First-principles data

formula; symmetry; system; method; remark; result
Li₂₁Cr₆Mn₂Si₁₆H₂F₁₇; I4/mmm, tetragonal; -; DFT-r2SCAN; -; "density 3.54 g/cm^3; ΔE vs. competing phases 31 meV atom⁻¹; cohesive energy of the solid 4.21 eV/atom; Fermi-level density of states 0.02 per eV per atom"
AgRh₂F₁₂; P1̄, triclinic; -; PBEsol+U; -; static relative permittivity 6
AlAs/GaAs₀.₉₃₇₅P₀.₀₆₂₅ heterostructure, (001) orientation, at the in-plane lattice constant of GaAs; -; -; HSE06 with spin–orbit coupling; -; "conduction band offset E_c(second layer) − E_c(first layer) -0.048 eV; valence band offset E_v(first layer) − E_v(second layer) -0.569 eV; calculated band gap of the first layer 1.971 eV; calculated band gap of the second layer 1.354 eV"
In4P2AsSb; P3m1; -1% biaxial strain in the (0001) plane; r2SCANh+SOC; -; calculated band-gap energy 0.4 eV
C18H18N4O10S2; P-1; -; r2SCAN+rVV10 shifted to the HSE06 gap; -; "threshold energy for direct absorption of 1 per micrometer 3.49 eV; calculated absorption onset energy minus bandgap 0.05 eV; threshold energy for direct absorption of 10 per micrometer 4.02 eV; optical absorption coefficient for vertical transitions at a wavelength of 589 nm 0.00 per μm; maximum theoretical PV efficiency for a 0.5-micrometer-thick absorber (direct absorption only) 1.1 %"
Cd2SnSiP4; I-4; As on Si's site; DFT-HSE06; -; "(+/0) thermodynamic transition level above the valence band edge 1.51 eV; donor ionization energy (+/0) 0.45 eV; acceptor ionization energy (0/−) 1.81 eV; (0/−) thermodynamic transition level below the conduction band edge 0.14 eV"
Ge₂Sb₂Te₅(0001) [P3̄m1] on top of BaB₂O₄(112̄0) [R3c]; -; -; r2SCAN+rVV10; -; "interface separation energy 0.340 J m⁻²; smallest cross-interface atomic separation 2.63 Å; interface dipole barrier 0.611 eV"
PtTe; R3̄m, rhombohedral; dilute P impurity; r2SCAN+rVV10; "it replaces Te; with a chemical potential of -0.73 eV for the replaced atom"; heat of solution with respect to the pure elemental solute -0.43 eV